PBEsol gives trigonal LiGaSe$_2$ (space group P$\bar{3}$m1) a unit-cell volume (Z = 1) of 75.64 Å³ and a volume per atom of 18.91 Å³.
MACE-MPA-0 (machine-learned potential) predicts that rhombohedral Sc$_4$Ir$_2$Pt (space group R$\bar{3}$m) has a volume of the conventional unit cell (hexagonal axes) of 401.3 Å³ and a number of formula units Z of 3.
r²SCAN+rVV10 gives hexagonal MoSnS$_4$ (space group P$\bar{6}$m2) a volume of the conventional unit cell (6 atoms) of 121.0 Å³.
HSE06 gives TaNbC (space group P-1) a cell volume V of 82.90 Å³ and a number of formula units Z of 2.